Computed values

| Formula | Space group | Method | Orbital magnetic moment of nickel with spins along the a axis [μB] |
|---|---|---|---|
| MnNi₄Au | F4̄3m | r²SCAN with spin–orbit coupling | 0.041 |